Computed values

- BaTlIO6 in P312, (11-22) face: r2SCAN meta-GGA surface energy 0.71 J/m2